Hf6MoPd (space group I4/mmm)
functional: DFT (r2SCAN)
colour parameter L*: 78
a* (CIELAB colour): 1
CIELAB b* (+ yellow, − blue): 1
chroma in the CIE L*a*b* colour space: 1

Zr4Pt2O (space group Fd-3m)
functional: DFT (r2SCAN)
colour parameter L*: 73
a* (CIELAB colour): 4
CIELAB b* (+ yellow, − blue): -1
chroma in the CIE L*a*b* colour space: 4

Y3Cu6Sn5 (space group Immm)
functional: DFT (r2SCAN)
colour parameter L*: 78
a* (CIELAB colour): 1
CIELAB b* (+ yellow, − blue): 4
chroma in the CIE L*a*b* colour space: 4

SrMg2Sn2 (space group P21/m)
functional: DFT (r2SCAN)
colour parameter L*: 76
a* (CIELAB colour): -1
CIELAB b* (+ yellow, − blue): -7
chroma in the CIE L*a*b* colour space: 7

Nb2Te (space group P4/nmm)
functional: r2SCAN+rVV10
colour parameter L*: 77
a* (CIELAB colour): 4
CIELAB b* (+ yellow, − blue): 5
chroma in the CIE L*a*b* colour space: 6

Ca3Mg2Zn9 (space group Immm)
functional: DFT (r2SCAN)
colour parameter L*: 87
a* (CIELAB colour): 0.00
CIELAB b* (+ yellow, − blue): 3
chroma in the CIE L*a*b* colour space: 3

Fr2Rb2CuO2 (space group C2/m)
functional: r2SCAN+rVV10
colour parameter L*: 29
a* (CIELAB colour): 2
CIELAB b* (+ yellow, − blue): -9
chroma in the CIE L*a*b* colour space: 9

Sr3LaTe4 (space group Cmmm)
functional: r2SCAN+rVV10
colour parameter L*: 46
a* (CIELAB colour): 0.00
CIELAB b* (+ yellow, − blue): -12
chroma in the CIE L*a*b* colour space: 12

NiAs-type NbS (space group P63/mmc)
functional: DFT (r2SCAN)
colour parameter L*: 81
a* (CIELAB colour): 0.00
CIELAB b* (+ yellow, − blue): 0.00
chroma in the CIE L*a*b* colour space: 1

Pd3In2As (space group Cmcm)
functional: DFT (r2SCAN)
colour parameter L*: 80
a* (CIELAB colour): -1
CIELAB b* (+ yellow, − blue): 5
chroma in the CIE L*a*b* colour space: 5

3R-lithium titanium disulfide
functional: DFT (r2SCAN)
colour parameter L*: 55
a* (CIELAB colour): -3
CIELAB b* (+ yellow, − blue): -8
chroma in the CIE L*a*b* colour space: 9

Cr2Co3Ni3 (space group Pmmm)
functional: DFT (r2SCAN)
colour parameter L*: 87
a* (CIELAB colour): -2
CIELAB b* (+ yellow, − blue): 2
chroma in the CIE L*a*b* colour space: 3

Ba2CuGa (space group P21/m)
functional: DFT (r2SCAN)
colour parameter L*: 77
a* (CIELAB colour): -1
CIELAB b* (+ yellow, − blue): 5
chroma in the CIE L*a*b* colour space: 5

Tb3InN (space group Pm-3m)
functional: DFT (r2SCAN)
colour parameter L*: 80
a* (CIELAB colour): 2
CIELAB b* (+ yellow, − blue): 6
chroma in the CIE L*a*b* colour space: 6

Sr2NiAuSn4 (space group Amm2)
functional: DFT (r2SCAN)
colour parameter L*: 73
a* (CIELAB colour): 2
CIELAB b* (+ yellow, − blue): -2
chroma in the CIE L*a*b* colour space: 3

Pd8In2Ge (space group Immm)
functional: DFT (r2SCAN)
colour parameter L*: 82
a* (CIELAB colour): 1
CIELAB b* (+ yellow, − blue): 6
chroma in the CIE L*a*b* colour space: 6

La2Ni4AuAs3 (space group P-4m2)
functional: DFT (r2SCAN)
colour parameter L*: 74
a* (CIELAB colour): -1
CIELAB b* (+ yellow, − blue): 3
chroma in the CIE L*a*b* colour space: 3

ZrAu3Zn (space group C2/m)
functional: DFT (r2SCAN)
colour parameter L*: 78
a* (CIELAB colour): 0.00
CIELAB b* (+ yellow, − blue): 2
chroma in the CIE L*a*b* colour space: 2

YMgNi4 (space group F-43m)
functional: DFT (r2SCAN)
colour parameter L*: 81
a* (CIELAB colour): 2
CIELAB b* (+ yellow, − blue): 11
chroma in the CIE L*a*b* colour space: 11

Y6Ge2Te3S (space group C2/m)
functional: r2SCAN+rVV10
colour parameter L*: 64
a* (CIELAB colour): 3
CIELAB b* (+ yellow, − blue): 3
chroma in the CIE L*a*b* colour space: 5

W3Ru3Ir2 (space group Pmmm)
functional: DFT (r2SCAN)
colour parameter L*: 84
a* (CIELAB colour): -1
CIELAB b* (+ yellow, − blue): 0.00
chroma in the CIE L*a*b* colour space: 1

SrIrBN (space group P4/nmm)
functional: DFT (r2SCAN)
colour parameter L*: 80
a* (CIELAB colour): -6
CIELAB b* (+ yellow, − blue): 6
chroma in the CIE L*a*b* colour space: 9

ScFe2P2 (space group I4/mmm)
functional: DFT (r2SCAN)
colour parameter L*: 72
a* (CIELAB colour): 1
CIELAB b* (+ yellow, − blue): 3
chroma in the CIE L*a*b* colour space: 3

Ca3Pd4Si2 (space group C2/m)
functional: DFT (r2SCAN)
colour parameter L*: 79
a* (CIELAB colour): 6
CIELAB b* (+ yellow, − blue): 10
chroma in the CIE L*a*b* colour space: 12